Calculated properties

formula & symmetry & case & theory & CBM depth below vacuum [eV] \\
\hline
monoclinic BaSb$_2$F$_8$ (100) surface & No. 12 & F-terminated, with Sb beneath, from the bulk band edges & HSE06 & 2.56 \\